DFT results

- NbRhB3 (space group Cmcm): r²SCAN rigidity modulus 178 GPa, Young's modulus E 447 GPa, Poisson ratio (ν) 0.25, density 8.05 g cm⁻³, bulk modulus B 304 GPa, A_U 0.04
- Na(110) on YAlO3(100) (orthorhombic perovskite structure): r2SCAN+rVV10 (remark: this method failed a lab check: a work of adhesion's change between two substrates) W_sep 0.710 J m-2, W_ad (capped at 2γ_metal) 0.526 J m-2, equilibrium contact angle 0 degrees
- Y4Ir3Au (space group P4/mmm), +1% uniaxial strain along [100]: TM (remark: doubtful) electronic DOS in a window of about ±0.2 eV centered on the Fermi energy 0.453 states/eV per atom
- Hf₄CoSi (space group P4/mcc, no. 124): r²SCAN magnetization M 0.00 μB per atom
- Nb₃CuAu₂Zn₆ (space group Cmmm, no. 65), -3.6% strain along [010], no Poisson relaxation: HISS+SOC electronic DOS in a window of about ±0.4 eV centered on the Fermi energy 0.296 states/eV per atom, uniaxial stress (+ tensile, − compressive) -7.540 GPa
- Pa₂OBr₈ (space group Immm, no. 71): r2SCAN+rVV10 E_hull 78 meV atom⁻¹, cohesive energy E_c 4.39 eV atom⁻¹, density 4.55 g cm⁻³, DFT+SOC formation energy -1.821 eV atom⁻¹
- Ca₂PI (space group R3̄m, no. 166): r2SCAN+rVV10 (remark: without LO-TO splitting) ω_max(Γ) 260 cm-1
- Au5Al (space group C2/m): r²SCAN Au 5d electron count per atom (filled states) 9.7, mean energy of the filled gold 5d states measured from the Fermi level -4.73 eV, Al 3p electron count per atom (filled states) 2.5, mean energy of the filled aluminum 3p states measured from the Fermi level -4.86 eV
- C₁₄H₁₀ClN₃S (space group P1̄, no. 2): r2SCAN+rVV10 average QTAIM charge of C 0.14 e, average QTAIM charge of H 0.12 e, average QTAIM charge of N -0.97 e, average QTAIM charge of S -0.02 e, average QTAIM charge of Cl -0.24 e
- BaMgAgGa₂ (space group Imm2, no. 44): r²SCAN plasma frequency ω_p 4.25 eV, root-mean-square Fermi velocity 5.80 ×10⁵ m/s, bulk resistivity × electron mean free path 17.4 ×10⁻¹⁶ Ω m², min. plasma freq. 4.12 eV, max. plasma freq. 4.37 eV, ρ_0λ along the best axis 15.6 ×10⁻¹⁶ Ω m²
- Sc₂VMoO₆ (space group R3, no. 146): r2SCAN+U and HSE06 (remark: signs depend on the cell's orientation) piezoelectric matrix element e11 (stress-charge form) -0.09 C m⁻², piezoelectric matrix element e14 (stress-charge form) -0.12 C m⁻², piezoelectric matrix element e15 (stress-charge form) -0.79 C m⁻², piezoelectric matrix element e22 (stress-charge form) -0.45 C m⁻², piezoelectric matrix element e31 (stress-charge form) -0.15 C m⁻², piezoelectric matrix element e33 (stress-charge form) 0.40 C m⁻²
- Ni6AgCu (space group C2/m): GGA-PBEsol (remark: without LO-TO splitting) ω_max(Γ) 286 cm-1
- PdSi₃P₂ (space group P1, no. 1): r²SCAN (remark: signs depend on the cell's orientation) d11 0.3 pC/N, d12 0.1 pC/N, d13 -0.2 pC/N, d14 -1.2 pC/N, d15 0.5 pC/N, d16 -2.2 pC/N
- Nb₂Fe₃Ge (space group P6₃/mmc, no. 194): r2SCAN+rVV10 incompressibility 180 GPa
- AgIr(SO₄)₂ (space group C2/m, no. 12), conduction electrons: r2SCAN+SOC Seebeck coefficient (1e+18 cm⁻³ doping, 300 K) -737 μV/K, Seebeck coefficient (1e+19 cm⁻³ doping, 300 K) -538 μV/K, Seebeck coefficient (1e+20 cm⁻³ doping, 300 K) -340 μV/K, Seebeck coefficient (1e+21 cm⁻³ doping, 300 K) -143 μV/K
- BaYAuTe₂Se (space group Cmcm, no. 63): r2SCAN+rVV10 shifted to the HSE06 gap computed blueshift of the absorption onset from the bandgap 0.65 eV, energy at which direct absorption first reaches 10 per micrometre 2.65 eV, direct absorption coefficient at 589 nm 2.1 per μm, photovoltaic efficiency limit of a 0.5 μm film from direct optical transitions 15.6 %